First-principles data

rhombohedral Sb [R-3m] was studied in r2SCAN+rVV10, where its rms displacement along one axis at 298 K (Sb) equals 0.106 Å.
F10 Mg1 Te2 [#72] was studied in r2SCAN+rVV10 shifted to the HSE06 gap, where its refractive index at 589 nm (along a) equals 1.59, its refractive index at 589 nm (along b) equals 1.63 and its refractive index at 589 nm (along c) equals 1.64.
SnSe(010) [Cmcm] grown on cubic GaP(110) was studied in r2SCAN+rVV10, where its work of separation equals 0.40 J/m², its shortest distance across equals 2.92 Å and its interface dipole equals -0.27 eV.
B4 Ca2 Co1 Ir2 Rh2 [#69] was studied in DFT-r2SCAN, where its states at the Fermi level equals 0.41 per eV per atom.
YNi2Ga [P63/mmc] (-1.5% biaxial strain in the (0001) plane) was studied in PET-OMat-S (machine-learned potential), where its volume equals 16.1 Å³/atom.
Within DFT-r2SCAN, bismuth on the tin site in Se3 Sn2 Sr1 [#12] (1 in 10) is found to have a lattice constant a of 7.519 Å, a lattice constant b of 12.99 Å, a lattice constant c of 4.332 Å, a mean distance from the doped site to its 6 nearest neighbours of 3.087 Å and a change in volume per atom of 0.941 %.
Within DFT-r2SCAN, Hf2 Rh1 Ru1 [#123] is found to have a volume of 16.9 Å³/atom.
Within r2SCAN+U, Cu1 Mn2 O9 Sr4 [#1] is found to have an energy above hull of 0.0 meV/atom and a density of 5.33 g/cm³.